Crystal	Space group	Method	Heat capacity at 50 K and constant volume [J/(mol K)]	Heat capacity at 100 K and constant volume [J/(mol K)]	Heat capacity at 200 K and constant volume [J/(mol K)]	Heat capacity at 298 K and constant volume [J/(mol K)]	Heat capacity at 600 K and constant volume [J/(mol K)]	Heat capacity at 1000 K and constant volume [J/(mol K)]
Pb₂OClF	Cmme	r²SCAN	49.5	82.0	107.0	115.5	122.5	124.0
TiSe₂O₆	P2₁/c	r²SCAN	34.2	75.6	135.0	168.3	205.2	216.9
VNb₄S₈	P6₃/mmc	r²SCAN	34	120	237	280	312	320
PtGeS3	C2/m	r2SCAN+rVV10	28.5	58.0	95.0	109.0	120.5	123.0
Ba₂CaB₂O₆	R-3m	r²SCAN	45	101	160	191	240	260
MgLa₂O₂Se₂	P-4m2	r²SCAN	46.2	94.5	139.3	156.1	169.4	172.9
K₂La(NO₃)₅·2H₂O	Fdd2	r²SCAN	130	261	368	438	571	641
beta-BaP₂O₆	-	r²SCAN	34.2	70.2	116.1	145.8	191.7	210.6